Co7NiSi8 in R3 by PBEsol -> conventional cell volume (hexagonal axes, 48 atoms) 509.0 Å³, volume per atom 10.60 Å³
L1₁-ordered PtCu by r²SCAN -> conventional cell volume (hexagonal axes, Z = 3) 81.70 Å³
NbWTaSi6 in I4mm by PBE -> conventional cell volume 258.9 Å³, number of atoms in the cell 18
OsFe5Pt2 in Cmmm by MACE-MPA-0 (machine-learned potential) -> conventional cell volume (Z = 2) 212.1 Å³
HfTaC2 in R-3m by PBE -> conventional cell volume (hexagonal axes, 12 atoms) 141.8 Å³, volume per atom 11.82 Å³
epsilon-tantalum nitride in P-62m by PBEsol -> conventional cell volume 67.47 Å³, number of formula units Z 3
In3N2As in P3m1 by r2SCAN-L -> conventional cell volume 233.3 Å³, number of formula units Z 2, volume per atom 19.44 Å³
SbAs3 in Pmm2 by r²SCAN -> conventional cell volume (Z = 1) 97.48 Å³, volume per atom 24.37 Å³
EuBiO2F in P21/m by r²SCAN -> conventional cell volume (Z = 2) 185.4 Å³
tungsten dinitride in Fd-3m by r2SCAN+rVV10 -> conventional cell volume (24 atoms) 613.2 Å³
BiIn3S2Te4 in R3m by HSE06+D3(BJ) -> conventional cell volume (hexagonal axes) 821.0 Å³, number of formula units Z 3, volume per atom 27.37 Å³
La2IrAg in P21/m by BEEF-vdW -> conventional cell volume (Z = 2) 221.6 Å³, volume per atom 27.70 Å³
BST50 in P4mm by r²SCAN -> conventional cell volume (10 atoms) 124.5 Å³
Rh3PdPt2O6 in C2/m by PBEsol -> conventional cell volume 280.9 Å³, number of formula units Z 2
La4As2SbP in P4/mmm by PET-MAD-S 1.6 (machine-learned potential) -> conventional cell volume 241.9 Å³, number of formula units Z 1
GeP2Se6 in R3 by r2SCAN+rVV10 -> conventional cell volume (hexagonal axes, Z = 3) 669.6 Å³, volume per atom 24.80 Å³
Ba2FeAg in R3m by MACE-MPA-0 (machine-learned potential) -> conventional cell volume (hexagonal axes) 481.7 Å³, number of formula units Z 3
L12 VCo3 by r²SCAN -> conventional cell volume (Z = 1) 42.04 Å³, volume per atom 10.51 Å³
Al3BNAs3 in Cm by PET-MAD-S 1.6 (machine-learned potential) -> conventional cell volume (16 atoms) 275.7 Å³, volume per atom 17.23 Å³
B2 barium sulfide by r²SCAN -> conventional cell volume (Z = 1) 57.24 Å³
Ca2AuSn3 in Fmmm by r²SCAN -> conventional cell volume (48 atoms) 1344 Å³, volume per atom 27.99 Å³
HoRu3B2 in P6/mmm by r²SCAN -> conventional cell volume 77.94 Å³, number of formula units Z 1
Mn8Ru4SiGe3 in P-43m by PBEsol (remark: doubtful) -> conventional cell volume 194.8 Å³, number of formula units Z 1, volume per atom 12.18 Å³
Mn2Co3NiSi2 in Pn-3m by r²SCAN -> conventional cell volume (16 atoms) 178.1 Å³